Computed values

DFT (PBEsol) gives Al$_{2}$SbAsS$_{6}$Se$_{2}$ (P1) a volume of the unit cell (12 atoms) of 303.4 Å³. r2SCAN meta-GGA predicts that LiLuCdWO6 (R3) has a unit cell volume (hexagonal axes) of 366.0 Å³ and a number of atoms in the cell of 30. r2SCAN meta-GGA gives Pt$_{3}$Rh$_{13}$ (Amm2) a volume of the unit cell (32 atoms) of 448.6 Å³. r2SCAN meta-GGA gives Cu$_{2}$Pd$_{3}$Sr (P6/mmm) a unit cell volume (Z = 1) of 105.0 Å³.